DFT results

crystal  symmetry  system  functional  MLIP migration barrier of interstitial Cu along the lowest-energy path [eV]
FeTi2O5 (iron dititanate)  Cmcm, #63  ion: Cu, by: interstitial, directions: 1  a learned potential (on structures that it relaxed and DFT didn't)  0.973